Calculated properties

Formula	Symmetry	Theory	Result
Cs2NaMnF6	C2/m	r²SCAN+U	cell volume 688.4 Å³; number of atoms in the cell 40
Zr3ON	R-3, No. 148	GGA-PBEsol	cell volume (hexagonal axes) 421.6 Å³; number of formula units Z 6
ordered Sn0.125Si0.375Ge0.5	Cc, No. 9	GGA-PBE	cell volume 757.1 Å³; number of atoms in the cell 32
HfSeS	P-3m1, No. 164	r²SCAN+D3(BJ)	cell volume 283.2 Å³; number of atoms in the cell 12; volume per atom 23.60 Å³